Task: estimate the r2SCAN+rVV10 result for 237Np Mössbauer spectroscopy of NpOBr₂ (No. 8).
Answer: isomeric shift of Np referred to NpAl₂ 1 mm/s

Task: estimate the r2SCAN+rVV10 shifted to the HSE06 gap result for NaPaBr₄ (No. 12).
Answer: n∞ 2.16, electronic contribution to the dielectric constant 4.67, 589 nm refractive index 1.81, long-wavelength Δn 0.593, birefringence Δn at 589 nm 0.555 and E_onset (direct absorption, α = 1/μm) 1.12 eV

Q: What does GGA-PBEsol give for LaZrNi₂Ge₂ (No. 164)?
A: The B0 is 119 GPa.

Task: estimate the RPBE result for LuRhAl (101) (No. 62) (remark: on (101), next to Al and Lu).
Answer: ΔE‡(N₂* dissociation, RPBE) 1.22 eV, dissociative adsorption barrier of gas-phase N₂ (RPBE) 1.00 eV and RPBE transition-state energy for N₂ dissociation 1 eV

Task: estimate the r²SCAN result for Mg3Ni2PtIn3 (P-62m).
Answer: ⟨q_Bader⟩(Mg) 1.57 e, ⟨q_Bader⟩(Ni) -0.86 e, ⟨q_Bader⟩(Pt) -2.33 e and ⟨q_Bader⟩(In) -0.22 e

Task: estimate the r2SCAN+U result for Ni₄Pt₂O₉ (No. 165).
Answer: magnetisation μ0M 0.46 T and P(EF) 100 %

Task: estimate the HSE result for InGaAs₂(100) [zincblende (110)]/CuGaTe₂(110) (remark: not checked against measurements).
Answer: VBO (InGaAs₂ − CuGaTe₂) -0.25 eV and CBO (InGaAs₂ − CuGaTe₂) -0.87 eV

Task: estimate the r2SCAN with HSE06 band edges result for a Pm_{Pb} center in Pb₂(BO₃)Br (No. 150).
Answer: number of unpaired electrons outside 4f shells in charge state +1 0.00, number of unpaired electrons outside 4f shells in charge state 0 1 and number of unpaired electrons outside 4f shells in charge state -1 0.00

Task: estimate the r2SCAN+rVV10 result for SnP2S6 (R3) (at 600 K).
Answer: median mean free path Λ of thermal energy carriers 38 nm, median speed of heat-carrying phonons 2.9 km s⁻¹ and median heat-carrier lifetime 11 ps

Q: What does HSE06 with spin–orbit coupling give for electrons in Y2VO4(PO4) (I-4m2)?
A: The peak τ-scaled power factor σS²/τ at room temperature is 5.1 ×10¹⁰ W/(m K² s), the peak τ-scaled power factor σS²/τ at 600 K is 12 ×10¹⁰ W/(m K² s) and the peak τ-scaled power factor σS²/τ at 900 K is 15 ×10¹⁰ W/(m K² s).

Q: What does r2SCAN+rVV10 with HSE06 band edges give for C2/c BiVO4(010) on I-43d Bi4Si3O12(100)?
A: The VBO (BiVO₄ − Bi₄Si₃O₁₂) is 0.286 eV and the CBO (BiVO₄ − Bi₄Si₃O₁₂) is -1.41 eV.

Q: What does r²SCAN give for La3RhGa3Sn2 (P-62m) (remark: metallic, and in good metals electrons carry most of the heat)?
A: The B/G ratio is 1.89, the speed of sound (longitudinal) is 3.86 km s⁻¹, the transverse acoustic velocity is 2.15 km s⁻¹, the mean sound velocity vm is 2.39 km s⁻¹, the T_Debye is 244 K and the glass limit of κ_lat is 0.53 W m-1 K-1.